With HSE, we obtain for the (001) surface of Pt2Pd8Sn in C2/m (17.8 Å film) a calculated electronic band gap of 0.00 eV. Calculations on Fr2Pd3Te4 (francium palladium telluride) in Fmmm, no. 69 with r2SCAN+rVV10 yield a calculated electronic band gap of 0.80 eV.